Simulation summary

Within r2SCAN meta-GGA, CaGaZn in P6_3/mmc, #194 is found to have an absorptive part of the interband relative permittivity at 3 eV of 6.9 and an absorptive part of the interband relative permittivity at 5 eV of 5.0.
smithsonite (CO3Zn) in R-3c, #167 was studied in HSE06+D3, where its calculated energy band gap equals 5.87 eV.